r2SCAN run on ThGa2 in I41/amd, tetragonal finished: volume of the unit cell (Z = 4) = 266.2 Å³
PBE run on jeppeite (potassium hexatitanate) finished: volume of the unit cell (42 atoms) = 546.4 Å³, volume per atom = 13.01 Å³